Computed values

[r2SCAN with HSE06 band edges] scheelite-type VLuO4 (#88), Cr_Lu center: photoluminescence linewidth at 300 K for recombination of a conduction-band electron with the defect in charge state +1 = 0.65 eV
[vdW-DF3-opt1] Y2PTe (R3m), Zr substituting for Y (3-fold site), 1 in 14: density of electronic states g(E) within roughly 0.4 eV on either side of the Fermi level = 0.426 states/eV per atom
[r2SCAN] trigonal HfNiCuAl intermetallic (#164): maximum ρλ over the transport axes = 28.7 ×10⁻¹⁶ Ω m²
[r2SCAN + spin-orbit coupling] tetragonal barium palladium fluoride (BaPdF4) (#140), electrons: Seebeck coefficient S at T = 600 K and doping concentration 1e+18 cm⁻³ = -735 μV K⁻¹, Seebeck coefficient S at T = 600 K and doping concentration 1e+19 cm⁻³ = -537 μV K⁻¹, Seebeck coefficient S at T = 600 K and doping concentration 1e+20 cm⁻³ = -340 μV K⁻¹, Seebeck coefficient S at T = 600 K and doping concentration 1e+21 cm⁻³ = -152 μV K⁻¹
[r2SCAN] tetragonal lithium uranium neptunium nitride (Li2UNpN4) (#119): average Bader volume per Li atom = 3.5 Å^3, average Bader volume per U atom = 15.5 Å^3, average Bader volume per Np atom = 17.1 Å^3, average Bader volume per N atom = 16.5 Å^3
[LDA] tetragonal Ba2Zn intermetallic (#140): atomic volume = 38.3 Å³/atom
[r2SCAN+SOC] TaNbAu8 (Cmmm): atomic volume = 17.4 Å³/atom
[r2SCAN+U] monoclinic sodium indium molybdenum fluoride (NaIn2MoF8) (#12): μ_0M_s = 0.19 T
[r2SCAN with HSE06 band edges] high-temperature monoclinic BiPO4, Zr_Bi center, in the growth limit that most favours this defect: E_f(q = +1, EF = E_VBM) = -1.94 eV, E_f(q = 0, EF = E_VBM) = 1.55 eV, E_f(q = -1, EF = E_VBM) = 6.20 eV
[r2SCAN] tetragonal Ca3O5C (#140): atomic volume = 11.0 Å³/atom
[r2SCAN+U] monoclinic potassium molybdenum fluoride (K3MoF7) (#8): nearest-neighbour Mo–F distance = 2.01 Å, nearest-neighbour K–F distance = 2.56 Å
[r2SCAN+U+rVV10] triclinic FeCuBr2Cl2 (#1): Vzz at the Cu nucleus = -1.39 ×10²¹ V/m², copper electric field gradient (EFG) asymmetry parameter = 0.11, Cu NQCC (absolute value) = 7.41 MHz, highest NQR transition frequency for Cu = 3.71 MHz, Vzz at the Fe nucleus = 1.32 ×10²¹ V/m², iron electric field gradient (EFG) asymmetry parameter = 0.15